Calculated properties

According to r2SCAN, Ti4Fe3Ni [Pmmm] has a unit cell volume (8 atoms) of 106.1 Å³ and a volume per atom of 13.26 Å³.
At the PET-OMAD-S (machine-learned potential) level, CaCd2Sb2 [P-3m1] shows a unit cell volume of 139.1 Å³, a number of atoms in the cell of 5 and a volume per atom of 27.83 Å³.
According to PBE, the cesium calcium tin antimonide Cs2Ca3SnSb4 [P42/mcm] has a volume of the conventional unit cell (20 atoms) of 864.8 Å³.
At the MEAM (force field) level, Ti6NiAl intermetallic [Pm-3] shows a volume of the unit cell of 129.9 Å³ and a number of atoms in the cell of 8.
At the HSE06 level, Li2BaP2 [Fmmm] shows a unit-cell volume (Z = 4) of 394.1 Å³.
According to SOGGA, ε-Au3In has a unit cell volume of 141.0 Å³ and a number of formula units Z of 2.
At the r2SCAN level, NaNb4C2N3 [R-3m] shows a cell volume V (hexagonal axes) of 343.2 Å³ and a number of atoms in the cell of 30.
At the r2SCAN level, CaInSn2 intermetallic [P4/mmm] shows a volume of the unit cell of 105.3 Å³ and a number of atoms in the cell of 4.
According to r2SCAN, Zr3Ti2Rh3 [P63/mcm] has a volume of the conventional unit cell (16 atoms) of 284.5 Å³.
According to r2SCAN+rVV10, C8H4O8Pb2 [P-1] has a unit-cell volume (Z = 2) of 473.9 Å³.
According to r2SCAN-L, Ru4PtAl5 intermetallic [P4/mmm] has a unit cell volume of 135.7 Å³ and a number of formula units Z of 1.
At the PET-OMat (a learned potential that was trained on PBE), at its own relaxed structure and not DFT's level, B33 ZrPt shows a unit cell volume (Z = 4) of 154.4 Å³.